Simulation summary

With r²SCAN+rVV10 with HSE06 band edges, we obtain for Fm-3m NaCl(110) on Pmc21 AlGaN2(100) [wurtzite (11-20)] a valence offset (film less substrate) of -2.74 eV and a conduction offset (film less substrate) of -0.443 eV.

With r²SCAN+rVV10 with HSE06 band edges, we obtain for cubic cadmium selenide (110) grown on silicon carbide (110) [F-43m] a valence offset (film less substrate) of 0.0539 eV and a conduction offset (film less substrate) of -0.780 eV.

Calculations on palladium thiophosphate (0001) grown on strontium zinc oxide (100), coincidence cell 2 with r²SCAN+rVV10 with HSE06 band edges yield a valence offset (film less substrate) of -1.30 eV and a conduction offset (film less substrate) of -2.63 eV.

With r²SCAN+rVV10 with HSE06 band edges, we obtain for tin dioxide (101) grown on tantalum pentoxide (100) a valence offset (film less substrate) of -0.07 eV and a conduction offset (film less substrate) of -1.91 eV.

With r²SCAN+rVV10 with HSE06 band edges, we obtain for cubic zinc sulfide (100) grown on Ge2ON2(110) a valence offset (film less substrate) of 1.13 eV and a conduction offset (film less substrate) of 0.0723 eV.

Calculations on R-3c Ga2O3(0001) on P-3c1 Mg4Ta2O9(0001) with r²SCAN+rVV10 with HSE06 band edges yield a valence offset (film less substrate) of 0.527 eV and a conduction offset (film less substrate) of -0.726 eV.

Calculations on potassium triselenide (100) grown on zinc metatitanate (10-14) with r²SCAN+rVV10 with HSE06 band edges yield a valence offset (film less substrate) of 2.23 eV and a conduction offset (film less substrate) of -1.05 eV.

With r²SCAN+rVV10 with HSE06 band edges, we obtain for germanium selenide (100) grown on tetragonal germanium dioxide (100) a valence offset (film less substrate) of 3.96 eV and a conduction offset (film less substrate) of 1.54 eV.